Computed values

With PET-OMat-S (machine-learned potential), we obtain for Co3Nb3Ge2Si (P-62m) a volume of the unit cell (Z = 1) of 126.9 Å³. Calculations on Al2IrLa (R3m) with r2SCAN meta-GGA yield a unit cell volume (hexagonal axes, Z = 3) of 264.2 Å³. Calculations on ZnSrTe2 (Pnma) with r2SCAN meta-GGA yield a cell volume V (Z = 4) of 544.8 Å³ and a volume per atom of 34.05 Å³. With rSCAN, we obtain for CaSr3S4 (P4/mmm) a conventional cell volume of 211.9 Å³ and a number of atoms in the cell of 8. Calculations on Ir2Ni6GeSi3 (Pm) with DFT (PBEsol) yield a volume of the conventional unit cell of 139.8 Å³ and a number of formula units Z of 1. Calculations on Ga3Tl3S3Te2Se (P31m) with r2SCAN+D3(BJ) yield a unit cell volume (12 atoms) of 334.1 Å³. With r2SCAN meta-GGA, we obtain for EuNb2V2 (I4/mmm) a unit cell volume (10 atoms) of 188.6 Å³. Calculations on PbS (P6_3/mmc) with r2SCAN meta-GGA yield a volume of the conventional unit cell of 129.7 Å³ and a number of atoms in the cell of 4.